Calculated properties

Crystal & Space group & Method & Result \\
\hline
YPt₂Al₄ & #62 & r2SCAN & energy above hull 28 meV/atom; cohesive energy 5.30 eV/atom; states at Fermi level 0.37 per eV per atom; unenhanced Sommerfeld coefficient 6.16 mJ/(mol K²); density 8.04 g/cm³; formation energy with spin-orbit coupling -1.034 eV/atom \\
ScRh6Ir & Fm-3m & r2SCAN & energy above hull 0.0 meV/atom; cohesive energy 5.86 eV/atom; states at Fermi level 0.78 per eV per atom; unenhanced Sommerfeld coefficient 14.80 mJ/(mol K²); density 12.51 g/cm³; formation energy with spin-orbit coupling -0.395 eV/atom \\
Zr₄GaC₂ & #63 & r2SCAN & vibrational entropy (50 K) 9.1 J/(mol K); vibrational entropy (100 K) 43.4 J/(mol K); vibrational entropy (200 K) 114.8 J/(mol K); vibrational entropy (298 K) 169.4 J/(mol K); vibrational entropy (600 K) 281.4 J/(mol K); vibrational entropy (1000 K) 367.5 J/(mol K) \\
Ba₃Sn₂ & #96 & r2SCAN & isochoric heat capacity (50 K) 84.5 J/(mol K); isochoric heat capacity (100 K) 112.0 J/(mol K); isochoric heat capacity (200 K) 121.0 J/(mol K); isochoric heat capacity (298 K) 123.0 J/(mol K); isochoric heat capacity (600 K) 124.5 J/(mol K); isochoric heat capacity (1000 K) 124.5 J/(mol K) \\
V₇SbO₂₀ & #85 & r2SCAN+rVV10, harmonic & ratio of the lowest phonon gap's upper edge to its lower (1 if there is no gap) by r2SCAN 1.15; zero-point energy by r2SCAN 75.8 meV per atom; vibrational entropy at 298 K by r2SCAN 521 J/(mol K) \\
Zr₂Zn & #140 & r2SCAN & energy above hull 5 meV/atom; cohesive energy 4.49 eV/atom; states at Fermi level 0.77 per eV per atom; unenhanced Sommerfeld coefficient 5.43 mJ/(mol K²); density 6.87 g/cm³ \\
Ba₂RhZn₃Ge₄ & #115 & r2SCAN & energy above hull 102 meV/atom; cohesive energy 3.38 eV/atom; states at Fermi level 0.59 per eV per atom; unenhanced Sommerfeld coefficient 13.9 mJ/(mol K²); density 6.74 g/cm³ \\
CuAu-ordered copper indium sulfide (CuInS2) & #115 & PET-OMAD-S (machine-learned potential) & lowest optical phonon at the zone centre (negative if imaginary) 59.94 cm⁻¹; mean linear thermal expansion coefficient at 300 K 6.656 10⁻⁶/K; mean Grüneisen parameter at 300 K 0.793; heat capacity at constant pressure at 300 K 92.12 J/(mol K); entropy at 298.15 K 136.08 J/(mol K) \\